Computed values

Task: estimate the MACE-MPA-0 (machine-learned potential) result for Au4Rb3CsO4 (space group Imm2).
Answer: volume of the unit cell 627.4 Å³ and number of formula units Z 2